Simulation summary

Compound; Case; Method; Height between the outermost atoms [Å]; Mean outward shift of the defect site's first shell of neighbours [Å]; Largest shift of a host atom [Å]
AsP5; neutral P-on-As antisite in a sheet, 30-atom cell; HSE06; 3.006; -0.059; 0.106